Computed values

| Crystal | Space group | Theory | E_hull [meV per atom] | Cohesive energy [eV per atom] | Density ρ [g/cm³] | Formation energy with SOC [eV per atom] |
|---|---|---|---|---|---|---|
| rhombohedral K₂BaPb₃O₈ | R3m | r²SCAN | 74 | 3.94 | 6.35 | -1.391 |
| Na3Bi2NpS6 | C2/m | r²SCAN | 2 | 3.72 | 5.29 | -1.153 |